Computed values

rhombohedral Cd₄S₂Te₃Zn (R3m) by hybrid DFT (HSE06) => unit-cell volume (hexagonal axes, 30 atoms) 897.8 Å³
orthorhombic Sn₃Te₄Tl (Cmmm) by r2SCAN+rVV10 => unit-cell volume 507.4 Å³, number of formula units Z 2, volume per atom 31.71 Å³
monoclinic Br₃FFr₆H₂ (Cm) by hybrid DFT (HSE06) => unit cell volume 1032 Å³, number of atoms in the cell 24, volume per atom 43.01 Å³
orthorhombic As₂CrRu (Pmc2₁) by MACE-MPA-0 (machine-learned potential) => conventional cell volume (8 atoms) 121.7 Å³
orthorhombic Ge₅SiSn₄ (Imm2) by DFT (PBEsol) => cell volume 540.3 Å³, number of formula units Z 2
hexagonal Be₃O₄Sr (P6̄2c) by DFT (r2SCAN) => unit cell volume (Z = 2) 162.6 Å³
hexagonal La2O2S (P-3m1) by DFT (PBEsol) => cell volume V 96.32 Å³, number of formula units Z 1, volume per atom 19.26 Å³
tetragonal Hf₂RuV₂ (I4/mmm) by DFT (r2SCAN) => unit-cell volume 169.9 Å³, number of formula units Z 2
ZrNbTi2Si4 (Pmmm) by PET-OMat-S (machine-learned potential) => cell volume (8 atoms) 127.5 Å³, volume per atom 15.94 Å³
GdFeO3-type O₃TbV by r2SCAN+U => volume of the conventional unit cell (20 atoms) 227.0 Å³, volume per atom 11.35 Å³
Heusler AlRu₂Ti by DFT (PBE) => conventional cell volume 225.5 Å³, number of formula units Z 4, volume per atom 14.09 Å³
monoclinic LiN₂NaO₆ (P2₁/c) by DFT (r2SCAN) => unit cell volume 215.4 Å³, number of formula units Z 2
MoNb3S4Se4 (P3m1) by PBE+D3(BJ) => cell volume V 235.4 Å³, number of atoms in the cell 12
ZrTiSe4 (P2/m) by rev-vdW-DF2 => unit-cell volume 139.4 Å³, number of formula units Z 1
cubic CrGa₂O₄ (Fd3̄m) by PET-OMat-S (machine-learned potential) (remark: not the ground state) => conventional cell volume (Z = 8) 635.4 Å³
hexagonal NaO (P6₃/mmc) by DFT (PBEsol) => unit cell volume 99.21 Å³, number of atoms in the cell 8
monoclinic AgCu₂RbSeTe (Cm) by DFT-LDA => unit cell volume (Z = 2) 330.6 Å³
orthorhombic Bi₂Na₂SSe₃ (Imm2) by PET-MAD-S 1.6 (machine-learned potential) => unit-cell volume (16 atoms) 410.9 Å³
tetragonal Ag₂Te (I4/mmm) by DFT (PBEsol) => cell volume 142.2 Å³, number of formula units Z 2
tetragonal N₄NiTi₆ (I4/mmm) by DFT (r2SCAN) => cell volume 240.7 Å³, number of atoms in the cell 22
hexagonal Pt₃Sn₂Sr (P6/mmm) by HSEsol+SOC => cell volume (6 atoms) 122.5 Å³, volume per atom 20.42 Å³
hexagonal GeSi₂Ta₃W₃ (P6̄2m) by r2SCAN-L => unit-cell volume (Z = 1) 141.1 Å³
rhombohedral CsLaTe₂ (R3̄m) by DFT (PBEsol) => volume of the unit cell (hexagonal axes, Z = 3) 500.8 Å³, volume per atom 41.73 Å³
tetragonal SiTi (P4/mmm) by MS2 => conventional cell volume 28.84 Å³, number of atoms in the cell 2
tetragonal AgAl₃Co₈Ta₄ (I4/mmm) by DFT (PBE) => cell volume V (32 atoms) 426.9 Å³, volume per atom 13.34 Å³
monoclinic B₅ThY (Pc) by DFT (r2SCAN) => cell volume V (Z = 4) 367.6 Å³
inverse spinel O₄SnZn₂ (Imma) by rev-vdW-DF2 => unit cell volume (Z = 4) 339.3 Å³
cubic ordered MgSe₀.₇₅S₀.₂₅ (Pm3̄m) by r2SCAN+D3(BJ)-ATM => unit cell volume 155.9 Å³, number of atoms in the cell 8
Cs2TeI6 (Fm-3m) by DFT (PBEsol) => volume of the conventional unit cell (36 atoms) 1564 Å³, volume per atom 43.45 Å³
orthorhombic PtSb₂Sr (Cmcm) by DFT (PBEsol) => cell volume 420.9 Å³, number of atoms in the cell 16
tetragonal GaHfSe (P4/nmm) by DFT (r2SCAN) => cell volume 113.2 Å³, number of formula units Z 2
MgCdSi2P4 (I-4) by DFT (r2SCAN) => unit cell volume (16 atoms) 336.6 Å³, volume per atom 21.04 Å³